First-principles data

According to HSE06 + spin-orbit coupling, hexagonal ordered Sr0.5Ca0.5P [P-62m, no. 189] has a undoped Seebeck coefficient (600 K) of -212 μV/K and a undoped Seebeck coefficient (900 K) of -154 μV/K. According to HSE06 + spin-orbit coupling, trigonal mercury zinc sulfide Hg2ZnS3 [P3m1, no. 156] has a undoped Seebeck coefficient (a, 600 K) of -516 μV/K, a undoped Seebeck coefficient (a, 900 K) of -337 μV/K, a undoped Seebeck coefficient (c, 600 K) of -765 μV/K and a undoped Seebeck coefficient (c, 900 K) of -525 μV/K. At the HSE06 + spin-orbit coupling level, CdGaSbSe [R3m] shows a undoped Seebeck coefficient (a, 600 K) of -132 μV/K, a undoped Seebeck coefficient (a, 900 K) of -103 μV/K, a undoped Seebeck coefficient (c, 600 K) of -690 μV/K and a undoped Seebeck coefficient (c, 900 K) of -500 μV/K. According to r²SCAN + spin-orbit coupling, trigonal CaMg2SbAs [P3m1, no. 156] (remark: The undoped crystal's own electrons and holes change the coefficient by 10 μV/K or more up to 10¹⁸ per cm³ at 900 K, and the second set's often at heavier doping and lower temperature too. Those values hang on the gap, and on giving electrons and holes the same relaxation time. r2SCAN usually makes a gap too narrow. HSE06 gives these bands a gap of 1.36 eV) has a undoped Seebeck coefficient (a, 600 K) of -342 μV/K, a undoped Seebeck coefficient (a, 900 K) of -292 μV/K, a undoped Seebeck coefficient (c, 600 K) of 484 μV/K and a undoped Seebeck coefficient (c, 900 K) of 280 μV/K. At the HSE06 + spin-orbit coupling level, WGe2 [I4/mmm] shows a undoped Seebeck coefficient (300 K) of -6 μV/K, a undoped Seebeck coefficient (600 K) of -13 μV/K and a undoped Seebeck coefficient (900 K) of -19 μV/K. At the HSE06 + spin-orbit coupling level, orthorhombic ordered AgTe0.5S0.5 [Cmc2_1, no. 36] shows a undoped Seebeck coefficient (a, 300 K) of 19 μV/K, a undoped Seebeck coefficient (a, 600 K) of 22 μV/K, a undoped Seebeck coefficient (a, 900 K) of 22 μV/K, a undoped Seebeck coefficient (b, 300 K) of -36 μV/K, a undoped Seebeck coefficient (b, 600 K) of -56 μV/K and a undoped Seebeck coefficient (b, 900 K) of -65 μV/K. According to HSE06 + spin-orbit coupling, hexagonal intermetallic YZnSn [P6_3/mmc, no. 194] has a undoped Seebeck coefficient (a, 600 K) of -14 μV/K, a undoped Seebeck coefficient (a, 900 K) of -18 μV/K and a undoped Seebeck coefficient (c, 900 K) of -56 μV/K. According to r²SCAN + spin-orbit coupling, monoclinic hafnium zirconium palladium arsenide HfZr2Pd4As4 [Pm, no. 6] (remark: The undoped crystal's own electrons and holes change the coefficient by 10 μV/K or more up to 10²⁰ per cm³ at 300 K, up to 10²¹ at 600 K and up to 10²¹ at 900 K, and the second set's often at heavier doping and lower temperature too. Those values, of which some even have their sign reversed, hang on the overlap, and on giving electrons and holes the same relaxation time. r2SCAN can close a real gap. HSE06 gives these bands no gap) has a undoped Seebeck coefficient (best conducting, 300 K) of -10 μV/K, a undoped Seebeck coefficient (best conducting, 600 K) of 4 μV/K, a undoped Seebeck coefficient (best conducting, 900 K) of 21 μV/K, a undoped Seebeck coefficient (second, 300 K) of -6 μV/K, a undoped Seebeck coefficient (second, 600 K) of -2 μV/K and a undoped Seebeck coefficient (second, 900 K) of -3 μV/K. At the r²SCAN + spin-orbit coupling level, tetragonal cesium silver chloride CsAgCl3 [I4/mmm, no. 139] (remark: The undoped crystal's own electrons and holes change the coefficient by 10 μV/K or more up to 10²¹ per cm³ at 300 K, up to 10²¹ at 600 K and up to 10²¹ at 900 K, and the second set's often at heavier doping and lower temperature too. Those values, of which some even have their sign reversed, hang on the overlap, and on giving electrons and holes the same relaxation time. r2SCAN can close a real gap. HSE06 gives these bands no gap) shows a undoped Seebeck coefficient (a, 300 K) of -11 μV/K, a undoped Seebeck coefficient (a, 600 K) of -20 μV/K, a undoped Seebeck coefficient (a, 900 K) of -19 μV/K, a undoped Seebeck coefficient (c, 300 K) of 2 μV/K, a undoped Seebeck coefficient (c, 600 K) of 2 μV/K and a undoped Seebeck coefficient (c, 900 K) of 3 μV/K. According to r²SCAN + spin-orbit coupling, rhombohedral tellurium (Te) [R-3, no. 148] (remark: The undoped crystal's own electrons and holes change the coefficient by 10 μV/K or more up to 10¹⁸ per cm³ at 600 K and up to 10²⁰ at 900 K, and the second set's often at heavier doping and lower temperature too. Those values hang on the gap, and on giving electrons and holes the same relaxation time. r2SCAN usually makes a gap too narrow. HSE06 gives these bands a gap of 0.77 eV) has a undoped Seebeck coefficient (300 K) of -14 μV/K, a undoped Seebeck coefficient (600 K) of 31 μV/K and a undoped Seebeck coefficient (900 K) of 39 μV/K. At the r²SCAN + spin-orbit coupling level, lapieite (CuNiSbS3) (remark: The undoped crystal's own electrons and holes change the coefficient by 10 μV/K or more up to 10¹⁹ per cm³ at 600 K and up to 10²⁰ at 900 K, and the second set's often at heavier doping and lower temperature too. Those values hang on the gap, and on giving electrons and holes the same relaxation time. r2SCAN usually makes a gap too narrow) shows a undoped Seebeck coefficient (c, 300 K) of -231 μV/K and a undoped Seebeck coefficient (c, 600 K) of -118 μV/K. At the r²SCAN + spin-orbit coupling level, RuAsP [Pmn21] (remark: The undoped crystal's own electrons and holes change the coefficient by 10 μV/K or more up to 10¹⁹ per cm³ at 600 K and up to 10²⁰ at 900 K, and the second set's often at heavier doping and lower temperature too. Those values hang on the gap, and on giving electrons and holes the same relaxation time. r2SCAN usually makes a gap too narrow. HSE06 gives these bands a gap of 0.95 eV) shows a undoped Seebeck coefficient (a, 300 K) of -343 μV/K, a undoped Seebeck coefficient (a, 600 K) of -174 μV/K, a undoped Seebeck coefficient (a, 900 K) of -137 μV/K, a undoped Seebeck coefficient (b, 300 K) of 444 μV/K, a undoped Seebeck coefficient (b, 600 K) of 286 μV/K and a undoped Seebeck coefficient (b, 900 K) of 225 μV/K. According to r²SCAN + spin-orbit coupling, orthorhombic ScGeSe3 [Cmc2_1, no. 36] (remark: The undoped crystal's own electrons and holes change the coefficient by 10 μV/K or more up to 10²¹ per cm³ at 300 K, up to 10²¹ at 600 K and up to 10²¹ at 900 K, and the second set's often at heavier doping and lower temperature too. Those values, of which some even have their sign reversed, hang on the overlap, and on giving electrons and holes the same relaxation time. r2SCAN can close a real gap. HSE06 gives these bands no gap) has a undoped Seebeck coefficient (c, 300 K) of -1 μV/K, a undoped Seebeck coefficient (c, 600 K) of -2 μV/K and a undoped Seebeck coefficient (c, 900 K) of -4 μV/K. At the r²SCAN + spin-orbit coupling level, monoclinic sodium zinc oxide Na2Zn2O3 [P2_1/c, no. 14] shows a undoped Seebeck coefficient (900 K) of -663 μV/K. At the HSE06 + spin-orbit coupling level, cubic yttrium palladium antimonide YPd2Sb [Fm-3m, no. 225] shows a undoped Seebeck coefficient (300 K) of -7 μV/K, a undoped Seebeck coefficient (600 K) of -13 μV/K and a undoped Seebeck coefficient (900 K) of -15 μV/K. According to r²SCAN + spin-orbit coupling, monoclinic magnesium platinum gold oxide MgPtAu2O4 [P2/m, no. 10] (remark: The undoped crystal's own electrons and holes change the coefficient by 10 μV/K or more up to 10¹⁹ per cm³ at 300 K, up to 10¹⁹ at 600 K and up to 10²⁰ at 900 K, and the second set's often at heavier doping and lower temperature too. Those values hang on the gap, and on giving electrons and holes the same relaxation time. r2SCAN usually makes a gap too narrow. HSE06 gives these bands a gap of 0.75 eV) has a undoped Seebeck coefficient (best conducting, 300 K) of 121 μV/K, a undoped Seebeck coefficient (best conducting, 600 K) of 83 μV/K, a undoped Seebeck coefficient (best conducting, 900 K) of 61 μV/K, a undoped Seebeck coefficient (second, 300 K) of 30 μV/K, a undoped Seebeck coefficient (second, 600 K) of -2 μV/K and a undoped Seebeck coefficient (second, 900 K) of -8 μV/K.